DFT results

When Al1 Pd3 Pt4 (I4/mmm) is calculated with r²SCAN, the lowest optical-branch frequency at the BZ center (negative for an imaginary mode) is 72.55 cm-1. When Ca2 Cu1 F2 O2 (I4/mmm) (temperature: 600 K) is calculated with r²SCAN, the wavenumber below which vibrational modes carry 50% of the heat current is 117 cm-1 and the wavenumber below which vibrational modes carry 90% of the heat current is 302 cm-1. When NbSn3S7Se (P3m1) is calculated with rVV10, the mean density of states in a window of roughly ±0.4 eV centred on E_F is 0.235 states/eV per atom. We ran r²SCAN on As2 Ce1 Gd1 Ni2 (P-3m1) and found that its d_NN(Ni–As) is 2.35 angstrom, its d_NN(Gd–As) is 3.03 angstrom and its d_NN(Ce–Ni) is 3.06 angstrom. We ran r²SCAN on In1 Sn1 Ti4 (C2/m) and found that its ρλ figure of merit along the worst transport axis is 51.7 ×10⁻¹⁶ Ω m². When Th3P4-type La3Se4 is calculated with vdW-DF2, the net spin moment is 0.00 Bohr magnetons per atom. When Cu4 Mn1 Zn3 (R-3m) is calculated with r²SCAN, the log-log slope of magnetic moment versus volume is 0.39 and the bulk modulus is 127 GPa. When Ni1 Sn1 (P6_3/mmc) (ε_[0001] = +1.5%, uniaxial) is calculated with r²SCAN, the mean ε_trans is -0.487 %. We ran LDA on Ge1 Mn1 Zr1 (I4/mmm) and found that its mean density of states in a window of roughly ±0.2 eV centred on E_F is 0.806 states/eV per atom, its spin polarization near the Fermi level is 39.25 % and its maximum local spin moment is 1.210 μ_B. We ran r²SCAN on Ba2 Ga1 Pd2 (Immm) and found that its barium electric field gradient (V_zz) is -10.8 ×10²¹ V/m², its η_Q(Ba) is 0.31, its size of the Ba NMR quadrupolar coupling C_Q is 61.4 MHz, its Ba NQR frequency ν_NQR (highest line) is 31.2 MHz, its palladium electric field gradient (V_zz) is 7.67 ×10²¹ V/m² and its η_Q(Pd) is 0.86. When Ga2 Ti2 Y1 (I4/mmm) is calculated with r²SCAN, the N(E_F) is 0.76 per eV per atom. We ran r2SCAN+rVV10 on Gd7CoI12 (P1) and found that its ΔE_hull is 9 meV/atom, its cohesive energy (E_coh) is 4.01 eV atom⁻¹, its mass density is 6.09 g/cm3 and its E_form (SOC) is -1.376 eV atom⁻¹. When Ca1 Ge1 O8 Si1 Sr3 (C2) is calculated with PBEsol, the ΔH_f is -2.82 eV atom⁻¹. When C1 O2 Zr6 (P-31m) is calculated with r²SCAN, the G is 68.0 GPa, the modulus of elasticity is 180 GPa, the Poisson's ratio (μ) is 0.32, the mass density is 6.71 g/cm3, the bulk modulus is 166 GPa and the universal elastic anisotropy (A_U) is 0.55. We ran v2-sregTM on Ba2 Nb5 O9 (P4/mmm) (+2.25% biaxial strain parallel to (100)) and found that its mean density of states in a window of roughly ±0.4 eV centred on E_F is 0.205 states/eV per atom. When CaMg2MnSe4 (Fmmm) is calculated with r²SCAN, the maximum local spin moment is 4.405 μ_B. When Ca2 Cu1 Si1 (Fm-3m) is calculated with HSE06, the lowest optical-branch frequency at the BZ center (negative for an imaginary mode) is 70.19 cm-1. When N on O's site in WOBr4 (I4) (in equilibrium with the phases into which the crystal would decompose) is calculated with r2SCAN+rVV10 with HSE06 band edges (remark: further charges may be stable), the E_f(q = 0, E_F = E_VBM) is 1.54 eV and the E_f(q = -1, E_F = E_VBM) is 2.34 eV. When Ba1 F7 P1 (P-1) is calculated with r²SCAN, the cell volume per atom is 13.4 Å³/atom. When Mg1 P3 Rh6 Si1 (P-6m2) is calculated with r2SCAN+rVV10, the G is 74 GPa and the modulus of elasticity is 201 GPa. When Fe4 Ge1 Ni2 Si1 (P-4m2) is calculated with r²SCAN, the absorption cross section per particle volume (C_abs/V) for a small sphere immersed in water, 400 to 700 nm is 16 μm²/μm³ and the absorption cross section per particle volume (C_abs/V) for a small sphere immersed in water, 700 to 1350 nm is 7.0 μm²/μm³. When a H interstitial in double perovskite Ca2MgWO6 is calculated with r2SCAN with HSE06 band edges (remark: further charges may be stable), the (+1/0) defect level above the top of the valence band is 3.81 eV and the (+1/0) defect level below the bottom of the conduction band is 1.04 eV. We ran r²SCAN on Ni2 Sn3 (R-3c) (remark: elastically unstable) and found that its stiffness matrix element C11 is 91.0 GPa, its stiffness matrix element C12 is 107 GPa, its stiffness matrix element C13 is 80.7 GPa, its stiffness matrix element C33 is 122 GPa, its stiffness matrix element C44 is 42.6 GPa and its stiffness matrix element C14 is 15.1 GPa. When Ni3 Pt1 Sb4 Sr2 (P-4m2) is calculated with r²SCAN, the reflection dip wavelength λ_dip is 460 nm and the reflectivity at the dip wavelength is 35 %.